* wurtzite aluminum antimonide in P6₃mc: r2SCAN+rVV10 bulk modulus 57 GPa; vs lab value: AlSb (zincblende, F-43m): bulk modulus = 58.2 GPa
* Sc4BiP2 in Cmcm: r2SCAN meta-GGA bulk modulus 83 GPa